| Crystal | Space group | System | Functional | Result | measured |
|---|---|---|---|---|---|
| Ag4Ca2Sr3 | C2/m, No. 12 | - | r2SCAN | shear modulus μ 10.5 GPa; Young modulus 27.8 GPa; Poisson's coefficient ν 0.32; D_calc 4.42 g cm⁻³; bulk modulus 23.6 GPa; elastic anisotropy (universal index) 1.8 | - |
| K6O2S | P-31m | at 3 GPa | r2SCAN | wavenumber of the lowest-lying optical phonon at the Brillouin zone centre (negative if imaginary) -61.48 cm⁻¹ | - |
| ZnLa8 | I4/mmm, No. 139 | - | MACE-MPA-0 (machine-learned potential) | wavenumber of the lowest-lying optical phonon at the Brillouin zone centre (negative if imaginary) 38.83 cm⁻¹ | - |
| Cu3Pt9B5 | P-62m, No. 189 | - | HSE06 + SOC | thermopower S (undoped, a direction, 300 K) -3 uV/K; thermopower S (undoped, a direction, 600 K) -11 uV/K; thermopower S (undoped, a direction, 900 K) -17 uV/K; c-axis Seebeck coefficient αc (undoped, T = 300 K) -15 uV/K; c-axis Seebeck coefficient αc (undoped, T = 600 K) -22 uV/K; c-axis Seebeck coefficient αc (undoped, T = 900 K) -24 uV/K | - |
| Ta2Bi4O11 | P-1, No. 2 | H interstitial, in the growth that favours it most | r2SCAN with HSE06 band edges | formation energy in the +1 charge state with the Fermi level at the valence band maximum -1.83 eV; formation energy in the 0 charge state with the Fermi level at the valence band maximum 1.70 eV; formation energy in the -1 charge state with the Fermi level at the valence band maximum 4.52 eV | - |
| C8H18Br4Si2 | P-1, No. 2 | - | r2SCAN+rVV10 | Pugh's ductility index (B/G) 2.14; longitudinal speed of sound 2.74 km/s; speed of sound (transverse waves) 1.47 km/s; Debye sound velocity vD 1.64 km/s; TD 213 K; κ_min 0.60 W/m·K | - |
| FeLi4TeO6 | C2, No. 5 | - | r2SCAN+U | E_form -1.91 eV per atom | - |
| CuAlTe2 | I-42d | +1.6% uniaxial strain along [100] | HSE12s | calculated band-gap energy 2.31 eV | unstrained CuAlTe2 (chalcopyrite, I-42d): band gap = 2.06 eV (300 K) |